DFT results

According to r2SCAN+rVV10, In3 S4 (Fd-3m, no. 227) has a volume of the unit cell (56 atoms) of 1331 Å³.
According to r²SCAN, N8 Re1 Sc6 (Fm-3m, no. 225) has a volume of the unit cell (60 atoms) of 702.6 Å³.
At the SevenNet-l3i5+D3(BJ) (machine-learned potential) level, Ga1 In2 N3 (Cc, no. 9) shows a volume of the unit cell of 342.2 Å³ and a number of formula units Z of 4.
At the r2SCAN+U level, LiCu(SO4)F (C2/c) shows a volume of the unit cell of 697.6 Å³ and a number of atoms in the cell of 64.
At the PET-MAD-S 1.6+D3(BJ) (machine-learned potential) level, Hf1 S4 Si4 Zr3 (I4mm, no. 107) shows a volume of the unit cell (24 atoms) of 400.0 Å³ and a volume per atom of 16.67 Å³.
According to r2SCAN+U, CoGa2O5 (R-3m) has a volume of the unit cell (hexagonal axes) of 260.6 Å³, a number of atoms in the cell of 24 and a volume per atom of 10.86 Å³.
At the LDA level, trigonal K3NaCr2O8 shows a volume of the unit cell (14 atoms) of 202.9 Å³.
At the LDA level, L12 TiIr3 shows a volume of the unit cell (4 atoms) of 55.75 Å³ and a volume per atom of 13.94 Å³.
At the HSE level, Cu2Ga2W3MoO16 (Pc) shows a volume of the unit cell of 528.0 Å³ and a number of atoms in the cell of 48.
According to vdW-DF3-opt2, Ca1 La1 S2 (P4/mmm, no. 123) has a volume of the unit cell of 95.97 Å³ and a number of atoms in the cell of 4.
According to GGA-PBE, ε-iron monosilicide has a volume of the unit cell (Z = 4) of 88.96 Å³ and a volume per atom of 11.12 Å³.
At the rev-vdW-DF2 level, Bi1 Sc1 Te3 (R3m, no. 160) shows a volume of the unit cell (hexagonal axes) of 479.1 Å³ and a number of atoms in the cell of 15.
According to Stillinger-Weber (force field), Cd5 S1 Te4 (Cm, no. 8) has a volume of the unit cell of 640.0 Å³ and a number of formula units Z of 2.
At the r²SCAN level, Hf1 N6 Y5 (C2/m, no. 12) shows a volume of the unit cell of 335.9 Å³ and a number of atoms in the cell of 24.
According to r²SCAN, Ag3 Cs2 F12 Li1 (R-3, no. 148) has a volume of the unit cell (hexagonal axes, Z = 3) of 894.2 Å³.
At the r²SCAN level, copper oxyselenite (R3m, no. 160) shows a volume of the unit cell (hexagonal axes, Z = 6) of 556.1 Å³.
According to LDA, Ba2 F2 Ga1 O4 Sc1 (I4/mmm, no. 139) has a volume of the unit cell (Z = 2) of 261.1 Å³.
At the rVV10 level, Bi2S2Te (C2/m) shows a volume of the unit cell (Z = 2) of 298.0 Å³.
According to PBEsol+D3, As1 Ca1 Cu1 (P6_3/mmc, no. 194) has a volume of the unit cell of 112.2 Å³, a number of atoms in the cell of 6 and a volume per atom of 18.71 Å³.
At the MACE-MPA-0 (machine-learned potential) level, Ba1 Ge4 Ni2 Ru2 Sr1 (C222, no. 21) shows a volume of the unit cell of 406.7 Å³ and a number of formula units Z of 2.
According to r²SCAN, Sc2 Si3 (Fdd2, no. 43) has a volume of the unit cell (Z = 8) of 660.2 Å³.
According to r2SCAN+rVV10, Na3 Ni10 O20 (P-1, no. 2) has a volume of the unit cell of 380.5 Å³ and a number of formula units Z of 1.
According to vdW-DF3-opt2, Nb1 W1 (I4_1/amd, no. 141) has a volume of the unit cell (Z = 4) of 133.2 Å³ and a volume per atom of 16.65 Å³.
According to r²SCAN, delafossite YCuO2 (R-3m, no. 166) has a volume of the unit cell (hexagonal axes) of 183.7 Å³ and a number of formula units Z of 3.
According to r²SCAN, Cu2 Hf1 S1 Te2 (C2/m, no. 12) has a volume of the unit cell of 570.7 Å³ and a number of atoms in the cell of 24.
At the GGA-PBEsol level, BST50 (P4/mmm, no. 123) shows a volume of the unit cell (10 atoms) of 121.8 Å³ and a volume per atom of 12.18 Å³.
According to PET-OMAD-S (machine-learned potential), Pd4 Sb4 Zr3 (I-42m, no. 121) has a volume of the unit cell of 491.8 Å³ and a number of formula units Z of 2.
According to PET-OMat-S (machine-learned potential), Ge1 Si2 Sn1 (P3m1, no. 156) has a volume of the unit cell (4 atoms) of 99.75 Å³ and a volume per atom of 24.94 Å³.
At the r²SCAN level, N4 Nb3 Ta1 (Imm2, no. 44) shows a volume of the unit cell of 173.6 Å³, a number of atoms in the cell of 16 and a volume per atom of 10.85 Å³.
At the r²SCAN level, Ga1 In1 Sb2 (P4/nmm, no. 129) shows a volume of the unit cell of 210.3 Å³, a number of formula units Z of 2 and a volume per atom of 26.29 Å³.
According to r²SCAN, BaPb3Al2Bi2O12 (I4mm) has a volume of the unit cell of 530.1 Å³ and a number of atoms in the cell of 40.
At the PET-OMAD-S (machine-learned potential) level, Ca2Al4Se3S5 (P1) shows a volume of the unit cell of 314.6 Å³ and a number of formula units Z of 1.